First-principles data

| formula | theory | remark | valence offset (film less substrate) [eV] | conduction offset (film less substrate) [eV] | observed |
|---|---|---|---|---|---|
| cubic boron phosphide (100) with a defect chalcopyrite zinc indium telluride (100) overlayer | r2SCAN+rVV10 with HSE06 band edges | - | 0.25 | -0.26 | - |
| γ-Bi2MoO6(110) with a cubic sodium chloride (100) overlayer | r2SCAN+rVV10 with HSE06 band edges | - | -0.596 | 3.04 | - |
| rhombohedral cesium dichloroiodide (11-20) with a chalcopyrite magnesium germanium phosphide (110) overlayer | r2SCAN+rVV10 with HSE06 band edges | - | 1.63 | 0.51 | - |
| F-43m InAs(100) on I-42d CdSnAs2(100), fit 3 | r2SCAN+rVV10 | not checked against measurements | -0.03 | 0.00 | - |
| orthorhombic scandium aluminate (100) with a tetragonal AlInP2(100) [zincblende (110)] overlayer | r2SCAN+rVV10 with HSE06 band edges | - | 2.60 | -1.75 | - |
| I4/mmm Ca2ZnN2(001) on Fm-3m YN(100) | r2SCAN+rVV10 with HSE06 band edges | - | -0.03 | 0.50 | - |
| Cmc21 Si2N2O(110) on P63mc GaN(10-10) | r2SCAN+rVV10 with HSE06 band edges | - | -0.278 | 3.17 | - |
| wurtz-stannite Cu2CdSiS4(010) with a trigonal magnesium chloride (0001) overlayer | r2SCAN+rVV10 with HSE06 band edges | - | -3.11 | 1.53 | - |
| orthorhombic barium metasilicate (001) with a tetragonal zinc silicon arsenide (100) overlayer | r2SCAN+rVV10 with HSE06 band edges | - | 3.06 | -1.70 | - |
| orthorhombic gold(III) oxide (100) with a X1-La2SiO5(010) overlayer | r2SCAN+rVV10 with HSE06 band edges | - | -0.273 | 3.47 | - |
| tetragonal Ba2TiSi2O8(100) with a hexagonal beryllium oxide (10-10) overlayer | r2SCAN+rVV10 with HSE06 band edges | - | 0.596 | 4.33 | - |
| orthorhombic ruthenium diantimonide (010) with a tetragonal barium peroxide (110) overlayer | r2SCAN+rVV10 with HSE06 band edges | - | -0.672 | 2.66 | - |
| trigonal BaMg2As2(0001) with a tetragonal silver aluminum sulfide (110) overlayer | r2SCAN+rVV10 with HSE06 band edges | - | -1.15 | 0.467 | - |
| β-Ag2MoO4(110) with a hexagonal boron nitride (0001) overlayer | r2SCAN+rVV10 with HSE06 band edges | - | -0.553 | 1.47 | - |
| monoclinic strontium metasilicate (10-1) with a monoclinic strontium germanate (10-1) overlayer | r2SCAN+rVV10 with HSE06 band edges | - | 0.103 | -1.09 | - |
| rhombohedral bismuth telluride (0001) with a rhombohedral KLaTe2(11-20) overlayer | r2SCAN+rVV10 with HSE06 band edges | - | 0.343 | 2.04 | - |
| trigonal hafnium disulfide (0001) with a cuprite cuprous oxide (111) overlayer | r2SCAN+rVV10 with HSE06 band edges | - | 0.880 | 0.986 | - |
| Fdd2 PdF4(010) on Fd-3m Si(100), fit 2 | r2SCAN+rVV10 with HSE06 band edges | - | -1.89 | -0.0475 | - |
| monoclinic CaGa4O7(100) with a grossite calcium dialuminate (100) overlayer | r2SCAN+rVV10 with HSE06 band edges | - | -0.218 | 1.18 | - |
| zinc-blende aluminum antimonide (111)A with a rhombohedral gallium oxide (0001) overlayer, fit 2 | r2SCAN+rVV10 with HSE06 band edges | - | -3.76 | -0.680 | - |
| cubic rubidium hexachlorostannate (111) with a trigonal SrMg2Bi2(0001) overlayer | r2SCAN+rVV10 with HSE06 band edges | - | 3.29 | 0.0804 | - |
| tetragonal InGaAs2(001) [zincblende (100)] with a tetragonal cadmium germanium arsenide (100) overlayer, fit 3 | r2SCAN+rVV10 with dielectric-dependent hybrid r2SCAN band edges | not checked against measurements | 0.01 | -0.12 | - |
| cubic silicon(100) with a tetragonal Si3Ge(110) [diamond structure (100)] overlayer, fit 2 | HSE | not checked against measurements | 0.24 | -0.05 | the interface of Si with Si0.75Ge0.25: conduction band offset 0 eV (in size, film, strained, on unstrained Si (y = 0), error 60 meV, in situ x-ray photoemission); the interface of Si0.75Ge0.25 with Si: valence band offset 0.13 eV (Si0.75Ge0.25's edge is the higher) |
| Fd-3m Si(110) on P2/c GdTaO4(001) | r2SCAN+rVV10 with HSE06 band edges | 4f levels left out | 3.81 | -0.674 | - |
| orthorhombic Si2CN4(100) with a monoclinic magnesium tungstate (010) overlayer | r2SCAN+rVV10 with HSE06 band edges | - | -1.95 | -2.90 | - |
| monoclinic InGa3N4(010) [wurtzite (11-20)] with a cubic lithium selenide (110) overlayer | r2SCAN+rVV10 with HSE06 band edges | - | -0.26 | 1.23 | - |
| Fm-3m Cs2PtCl6(100) on R-3m MgCN2(01-12) | r2SCAN+rVV10 with HSE06 band edges | - | -0.37 | -2.24 | - |
| orthorhombic perovskite sodium magnesium fluoride (001) with a cubic zinc sulfide (110) overlayer | r2SCAN+rVV10 with HSE06 band edges | - | 4.64 | -1.57 | - |
| P-3m1 La2O3(01-11) on P63/mmc CaIn2P2(0001), fit 2 | r2SCAN+rVV10 with HSE06 band edges | - | -3.16 | 0.977 | - |
| F-43m HfPdSn(110) on I41/amd YPO4(100) | r2SCAN+rVV10 with HSE06 band edges | - | 4.62 | -2.67 | - |
| orthorhombic silver sulfate (111) with a rhombohedral SrNiF6(11-20) overlayer | r2SCAN+rVV10 with HSE06 band edges | - | -2.50 | -1.83 | - |
| I4/mmm Ba2PbO4(001) on P4/nmm BiOCl(001) | r2SCAN+rVV10 with HSE06 band edges | - | 2.75 | 1.79 | - |